Simulation summary

BiCrF5 (#15) by r2SCAN+U → volume 16 Å³ per atom
NbO(AsO4) (P4/n), Ni on Nb's site by r2SCAN with HSE06 band edges (remark: further charges may be stable) → zero-phonon line for hole capture in charge state -3 2.57 eV, reorganisation energy λ for hole capture by a centre of charge -3 0.62 eV, mean phonon energy ħω for hole capture at q = -3 76 meV, lower limit of the Huang-Rhys parameter for hole capture at q = -3 8.1, classical hole capture barrier (q = -3) 1.53 eV, peak photon energy emitted if hole capture by the -3 charge state is radiative 1.95 eV
Ba3MgIr2O9 (P63/mmc) by r2SCAN → calculated band gap in the presence of spin-orbit coupling 0.00 eV
Mo3S3Se2Te (#8) by vdW-DF3-opt1 → volume 20 Å³ per atom
CsKZrS3 (#15), Cr_{Zr} center, at the defect's most favorable μ limit by r2SCAN+rVV10 with HSE06 band edges (remark: further charges may be stable) → defect formation energy of the +3 charge state for E_F at the valence band edge -0.20 eV, defect formation energy of the +2 charge state for E_F at the valence band edge -0.48 eV, defect formation energy of the +1 charge state for E_F at the valence band edge 0.15 eV, defect formation energy of the 0 charge state for E_F at the valence band edge 0.62 eV, defect formation energy of the -1 charge state for E_F at the valence band edge 2.36 eV, defect formation energy of the -2 charge state for E_F at the valence band edge 5.15 eV
Ca2Au4InAl3 (#115), V_{Al}^0 center (5-fold site), periodic cell with 30 atoms by r2SCAN+SOC → average DOS within approximately ±0.4 eV of the Fermi level 0.408 states/eV per atom
CsMnScCl6 (P312) by r2SCAN+U+rVV10 → hull distance 32 meV atom⁻¹, density 2.60 g cm⁻³
C15H15BrN2O3 (#2) by r2SCAN+rVV10 → calculated minimum direct band gap 3.09 eV